Simulation summary

HSE06 gives marcasite cobalt disulphide a magnetic moment of 1.00 μB per formula unit.
r2SCAN gives Ca6MnCu22 (Fm-3m) (remark: the magnetic order is undecided) a total magnetic moment per formula unit of 4.19 μB.
r2SCAN gives monoclinic CsFeI2Br (C2/m, #12) (remark: another spin order may be lower) a magnetic moment of 4.0 μB/formula unit.
r2SCAN predicts that tetragonal YAg2 (I4/mmm, #139) has a magnetic moment of 0.00 μB per formula unit.
PBEsol gives tetragonal TiMn2Fe5 (I4/mmm, #139) (remark: doubtful: it relaxed to a cell whose proportions differ from the given one's by over 8%; another spin order may be lower) a net moment m per formula unit of 4.52 Bohr magnetons.
r2SCAN+rVV10 gives orthorhombic Mg3Ni2Hg2 (Cmmm, #65) a net magnetic moment of 0.00 μB per formula unit.
HSE06 gives tetragonal PtNi4 (I4/m, #87) a net moment of 3.92 μB/formula unit.
r2SCAN+rVV10 gives cubic PaSb (Pm-3m, #221) a M_tot of 1.87 μB per formula unit.